First-principles data

| Crystal | Space group | Functional | Hole transport effective mass at 600 K and a carrier density of 10²¹ cm⁻³ [m_e] | Seebeck coefficient at 600 K and a hole concentration of 10²¹ cm⁻³ in the constant relaxation time approximation [μV K⁻¹] | n-type PF_best/PF_worst at 600 K and the optimal doping for the best axis | p-type PF_best/PF_worst at 600 K and the optimal doping for the best axis | Electron complexity factor at 600 K and n = 10²¹ cm⁻³ | p-type Fermi surface complexity factor N_v*K* (10²¹ cm⁻³, 600 K) |
|---|---|---|---|---|---|---|---|---|
| P4Se3 | P21/m | Boltzmann transport at a constant relaxation time (r2SCAN's bands fitted to HSE06's, with spin-orbit coupling) | 2.11 | 143 | 1.5 | 3.2 | 1.2 | 1.6 |